Computed values

## NiB(010) (Cmcm) on a BaZrO₃(100) (Pm-3m) substrate
r²SCAN+rVV10 with HSE06 band edges results
remark: this method failed a lab check: a barrier's change between two metals on one substrate
barrier height Φ_Bn: 1.30 eV
barrier height Φ_Bp: 3.38 eV

## BaPdGa₃ (I4mm, tetragonal)
HSE06 results
remark: doubtful: it includes the strain energy of another functional's geometry
formation enthalpy: -0.62 eV atom⁻¹

## Cs₂NaAl₃F₁₂ (R-3m, rhombohedral)
r²SCAN results
electron effective mass: 0.50 m_0

## rutile TiO2 (P42/mnm), Li substituting for Ti, 1 in 16
LDA+U results
remark: doubtful: the moment doesn't fit the electron count, so bands are partly filled on this k-mesh
total magnetization of the cell: 0.612 μB
largest single-site spin moment (m_max): 0.054 μB

## Li₅InF₈ (I-4m2, tetragonal)
SevenNet-0 (machine-learned potential) results
lowest Γ-point phonon frequency excluding acoustic modes (imaginary reported as negative): -34.38 1/cm

## PtGe₂ (Pnnm, orthorhombic)
MS-B86bl results
average DOS within approximately ±0.2 eV of the Fermi level: 0.347 states/eV per atom

## CdHg₅S₄Te₂ (P3m1, trigonal)
PET-MAD-S 1.6+D3(BJ) (machine-learned potential) results
lowest Γ-point phonon frequency excluding acoustic modes (imaginary reported as negative): 14.95 1/cm

## BaZnMnTe3 (Cmcm)
r²SCAN+rVV10 results
Ba 5p electron count per atom (filled states): 6.0
centre of gravity of the occupied Ba 5p states with respect to the top of the valence band: -13.60 eV
Zn 3d electron count per atom (filled states): 10
centre of gravity of the occupied Zn 3d states with respect to the top of the valence band: -7.29 eV
Mn 3d electron count per atom (filled states): 5.4
centre of gravity of the occupied Mn 3d states with respect to the top of the valence band: -3.28 eV

## MnGa₄ (Im-3m, cubic)
vdW-DF3-opt2 results
formation enthalpy: -0.18 eV atom⁻¹

## ScMg₂Zr (P4mm, tetragonal)
r²SCAN results
C_abs/V of a small sphere in water (400–700 nm): 15 μm²/μm³
C_abs/V of a small sphere in water (700–1350 nm): 3.9 μm²/μm³

## ordered Y₂AgGa₀.₅Al₀.₅ (R-3m, rhombohedral)
r²SCAN results
mean imaginary part of the interband dielectric function from 800 to 2500 nm: 30

## TiRhIrIn (F-43m, cubic)
r²SCAN results
modulus of the Rh atomic spin moment with SO coupling: 0.45 μB
modulus of the Ir atomic spin moment with SO coupling: 0.23 μB
net spin moment μ_S from a spin-orbit calculation: 0.81 μB per formula unit

## H4CrO2Br2 (C2/m)
PBEsol+U results
electron effective mass: 1.22 m_0

## Ti2MoFe6 (P-3m1)
PBEsol+DMFT at 600 K with a fixed double counting, paramagnetic results
band gap of the paramagnetic state from DMFT: 0.0 eV
highest DMFT-calculated instantaneous local moment along the quantization axis: 2.43 μB
max. long-lived local moment m_z (DMFT, PM phase): 1.96 μB

## NiGa₂Te₄ (P1, triclinic), for T = 600 K
r²SCAN+rVV10 results
median mean free path Λ of thermal energy carriers: 19 nm
median group velocity of heat-carrying phonons: 1.8 km/s
median phonon lifetime (heat-carrying modes): 10 ps

## MgSnN₂ (Pna2₁, orthorhombic), Li replacing Mg (LiMg)
HSE06 results
remark: further charges may be stable
E(0/-) - E_VBM: 0.66 eV
E_CBM - E(0/-): 1.61 eV

## Ba3Fe3TaSi2O14 (P321)
r²SCAN+U and HSE06 results
highest longitudinal piezoelectric constant e: 0.44 C m⁻²
maximum longitudinal piezoelectric strain constant: 6.8 pC/N
maximum shear piezoelectric coefficient d: 13.6 pC/N
hydrostatic charge coefficient d_h (absolute value): 0.0 pC/N
maximum longitudinal piezoelectric voltage coefficient: 61.2 mV m/N
max. coupling kt²: 1.4 %

## FrInO₂ (I-42d, tetragonal)
HSE06 results
calculated E_g^dir: 3.098 eV

## CaMg₂Bi₂ (P-3m1, trigonal), (10-10) surface, outermost layer half a layer of Ca, subsurface MgBi
r²SCAN+rVV10 results
E_surf: 0.78 J/m2

## C₁₂H₁₂DyNaO₁₂ (C222₁, orthorhombic)
r²SCAN+rVV10 results
electron effective mass parallel to the layers: 2.4 m_0
density-of-states mass of conduction electrons: 3.1 m_0
effective density of states in the conduction band at 300 K: 1.4e+20 cm⁻³
energy of the next conduction band above the lowest one: 0.52 eV
hole effective mass: 3.1 m_0
in-plane effective mass of holes: 2.0 m_0

## Ba₆PdPt₂Au (R3, rhombohedral)
r²SCAN results
incompressibility: 25 GPa

## ordered CsMg₀.₇₅Cd₀.₂₅F₃ (R-3m, rhombohedral)
r²SCAN results
incompressibility: 53 GPa

## C₅₀H₆₀N₄S₂ (P-1, triclinic), at 4 GPa
PBE0 results
calculated band gap E_g: 1.77 eV

## PbSn2Po3 (Immm)
r²SCAN+rVV10 results
DOS(E_F): 0.009 per eV per atom

## MoNi₂B₄ (Immm, orthorhombic)
r²SCAN results
shear modulus: 128 GPa
Young's modulus E: 334 GPa
Poisson's ratio: 0.31
ρ: 7.31 g/cc
B: 293 GPa
universal anisotropy index (5G_V/G_R + K_V/K_R − 6): 0.84

## monoclinic Pt₃Si, (010) surface, t_film = 3.9 Å
r²SCAN results
⟨d_NN⟩: 2.312 Å
slab thickness between the outermost nuclei: 3.201 Å
closest atom–atom distance: 2.252 Å

## MgCoTeO6 (P-31c), at 600 K
r²SCAN+U results
phonon frequency below which 50% of the heat is carried: 90 1/cm
phonon frequency below which 90% of the heat is carried: 232 1/cm

## Mg3ZnO4 (Pmmm), Al on Zn's site, in the growth that favours it most
r²SCAN with HSE06 band edges results
formation energy with the Fermi level at midgap: -0.09 eV

## BaSr₂Ir (Cm, monoclinic)
r²SCAN+rVV10 results
Ba 5p electron count per atom (filled states): 6.0
normalized first moment of the occupied Ba 5p projected density of states about E_F: -13.71 eV
Ir 5d electron count per atom (filled states): 8.9
normalized first moment of the occupied Ir 5d projected density of states about E_F: -1.61 eV

## Sr₂AgAuO₄ (C2/m, monoclinic), hole carriers
r²SCAN + spin-orbit coupling results
Seebeck coefficient (1e+18 cm⁻³ doping, 300 K): 642 μV K⁻¹
Seebeck coefficient (1e+19 cm⁻³ doping, 300 K): 445 μV K⁻¹
Seebeck coefficient (1e+20 cm⁻³ doping, 300 K): 254 μV K⁻¹
Seebeck coefficient (1e+21 cm⁻³ doping, 300 K): 103 μV K⁻¹

## TaNi₅ (Cmmm, orthorhombic)
r²SCAN results
stiffness matrix element C11: 321 GPa
stiffness matrix element C12: 196 GPa
stiffness matrix element C13: 190 GPa
stiffness matrix element C22: 314 GPa
stiffness matrix element C23: 186 GPa
stiffness matrix element C33: 326 GPa

## NbSeCl₃ (P2/c, monoclinic), Cl monovacancy (VCl), Wyckoff site 4g, x = 0.36, y = 0.29, z = 0.07
r²SCAN+rVV10 with HSE06 band edges results
free-to-bound emission linewidth at 300 K (electron capture in charge state +1): 0.28 eV